First-principles data

YAgTe2 in P-421m by r2SCAN+rVV10 => cell volume per atom 29.3 A^3/atom
CsLiSO4 in P21/c by r²SCAN (remark: without LO-TO splitting) => highest phonon wavenumber at q = 0 (without LO–TO splitting) 1193 cm^-1
Ru2TaSn in I4/mmm by r²SCAN => total magnetic moment per atom 0.00 μB/atom
monoclinic InSbS in Cm by r2SCAN and r2SCAN+rVV10 => highest polar longitudinal optical phonon frequency 322 cm^-1
AlPSe4 in P-42c, (001) surface, ending in 2 Se over AlP by r2SCAN+rVV10 => direction-averaged surface stress (tensile positive) 0.2 N/m
orthorhombic AlPd6Sb in Amm2 by OFR2 (remark: doubtful: it includes the strain energy of another functional's geometry) => formation enthalpy -0.50 eV/atom
amorphous Si–B–H (27 at.% Si, 36 at.% B and 37 at.% H, ρ = 2.069 g/cm³) by r2SCAN with HSE06's shift (remark: a learned potential made the glass; this method failed a lab check: refractive index) => real part of the refractive index at 633 nm 3.333
tetragonal SnGa4Au3La2 in P-4m2, neutral La vacancy defect, La-rich chemical potentials by r²SCAN => formation energy E_f 4.04 eV
RbSrSb in P63/mmc, on the lattice of KSrSb by DFT-LDA => C33 57.21 GPa, C44 25.92 GPa, Poisson's ratio (Voigt–Reuss–Hill average) 0.228, polycrystalline longitudinal sound velocity 3.700 km s⁻¹, vt (polycrystal) 2.195 km s⁻¹, Debye temperature ΘD from the average sound velocity 226.7 K
Sn2Se3S in P-1, holes by r2SCAN + spin-orbit coupling (remark: The undoped crystal's own electrons and holes change the coefficient by 10 μV/K or more up to 10¹⁸ per cm³ at 600 K and up to 10¹⁹ at 900 K, and the second set's often at heavier doping and lower temperature too. Those values, of which some even have their sign reversed, hang on the gap, and on giving electrons and holes the same relaxation time. r2SCAN usually makes a gap too narrow. HSE06 gives these bands a gap of 1.06 eV) => thermoelectric power (TEP) at room temperature with doping of 1e+18 per cubic centimetre 679 uV/K, thermoelectric power (TEP) at room temperature with doping of 1e+19 per cubic centimetre 482 uV/K, thermoelectric power (TEP) at room temperature with doping of 1e+20 per cubic centimetre 296 uV/K, thermoelectric power (TEP) at room temperature with doping of 1e+21 per cubic centimetre 127 uV/K
tetragonal SnMnGe in I4mm, magnetic moments in a 90° spiral by DFT-LDA => density of electronic states g(E) within roughly 0.4 eV on either side of the Fermi level 0.799 states/eV per atom, max. atomic spin moment ms 1.175 Bohr magnetons
KFeAgF6 in C2, neutral F vacancy (site 2 of 3), 27-atom cell by TASK => total magnetic moment per cell 13 Bohr magnetons, max. atomic spin moment ms 4.351 Bohr magnetons
tetragonal CuPt2ScSr in I-4m2 by r²SCAN => formation enthalpy -0.83 eV/atom
orthorhombic IrTa4C2 in Cmcm by r²SCAN => carbon electric field gradient (Vzz) -0.30 ×10²¹ V/m²
orthorhombic CH3Br in Cmc21 by r2SCAN+rVV10 => mh* along b 2.4 m_e, mh* (∥ c) 3.0 m_e, effective mass of holes in the a direction 8.4 m_e
trigonal In3Sr9O2 in P-3m1, Ca atom occupying a Sr lattice site (12-fold site), 1 in every 18 substituted by rev-vdW-DF2 => density of electronic states g(E) within roughly 0.4 eV on either side of the Fermi level 0.774 states/eV per atom
N in place of Ge or Si at the interface of CoSi2(001) on Si0.5Ge0.5(001), 1.62×10¹⁴ per cm² by HSE (remark: another sort of site lies lower; an idealized interface; the same calculation in r2SCAN failed its lab check) => electron injection barrier at the contact 0.60 eV, ΦBp 0.33 eV
trigonal NaKCsSb in P-3m1, 300 K by r2SCAN+rVV10 => size of cubic forces relative to harmonic forces in per cent for classical thermal motion 25, percentage share of four-phonon interactions in the scattering of heat-conducting phonons 11, coherence contribution to lattice thermal conductivity in percent 10
hexagonal InZrPd2 in P63/mmc by r²SCAN => average interband ε₂ between 800 and 2500 nm 22
cubic InSb(110)/double perovskite Ca3WO6(010) interface by r2SCAN+rVV10 with HSE06 band edges => barrier height for holes going from InSb to Ca3WO6 3.55 eV, barrier height for electrons going from Ca3WO6 to InSb -0.98 eV
orthorhombic Al4RhNiSc2 in Amm2 by r²SCAN => color coordinate L* 77, colour parameter a* 1, b* 3, CIELAB chroma C* 3
orthorhombic CaB4O7 in Pmn21 by r²SCAN => temperature coefficient of the valence band edge at room temperature (fixed lattice) 0.47 meV/K, fixed-lattice zero-point renormalisation of the valence band edge 536 meV, electron–phonon renormalisation of the valence band maximum at room temperature with fixed lattice parameters 618 meV
LaPdZn3 in P63/mmc by r²SCAN => average interband ε₂ between 800 and 2500 nm 46
monoclinic TiP2O7 in P21 by r²SCAN => distance to the convex hull 10 meV atom⁻¹, atomization energy per atom 5.81 eV/atom, volumetric mass density 2.81 g/cm3 [expt.: TiP2O7 (cubic, Pa-3): density = 3.106 g/cm³ (x-ray data)]